r2SCAN with HSE06 band edges gives F incorporated on the S sublattice in lapieite (CuNiS3Sb) (crystallographic site 4a located at 0.21, 0.13, 0.91) a zero-phonon line for hole capture in charge state 0 of 0.73 eV, a dFC (hole capture, initial charge state 0) of 0.15 eV, an average vibrational quantum for hole capture by a center of charge 0 of 29 meV, a lower-bound estimate of the Huang–Rhys parameter S for hole trapping in charge state 0 of 5.4, a classical nonradiative hole-trapping barrier (defect charge 0 before capture) of 0.54 eV and a luminescence band maximum for radiative capture of a hole by the defect with charge 0 of 0.58 eV.
r2SCAN with HSE06 band edges predicts that H in an interstitial position in β-MgO4S has a zero-phonon line for hole capture in charge state -1 of 4.48 eV and a dFC (hole capture, initial charge state -1) of 3.56 eV.
r2SCAN with HSE06 band edges gives interstitial Sm in rhombohedral FOSm a zero-phonon line for hole capture in charge state +2 of 3.73 eV, a dFC (hole capture, initial charge state +2) of 0.87 eV, an average vibrational quantum for hole capture by a center of charge +2 of 57 meV, a lower-bound estimate of the Huang–Rhys parameter S for hole trapping in charge state +2 of 15.2, a classical nonradiative hole-trapping barrier (defect charge +2 before capture) of 2.37 eV and a luminescence band maximum for radiative capture of a hole by the defect with charge +2 of 2.87 eV.
r2SCAN with HSE06 band edges gives a vacancy on the Ba sublattice in Ba2N8Si5 (Pmn21) (crystallographic site 2a located at 0, 0.12, 0) (remark: further charges may be stable) a ZPL of the conduction-band-to-defect transition (initial charge state -1) of 2.93 eV, a reorganization energy for electron capture by the q = -1 defect of 0.82 eV, an average phonon energy for electron capture in charge state -1 of 76 meV, a lower limit of the Huang-Rhys parameter for electron capture at q = -1 of 10.8, a classical NMP barrier (e⁻ capture, initial charge state -1) of 1.37 eV and a peak emission energy Eem for electron capture at charge -1 (if radiative) of 2.12 eV.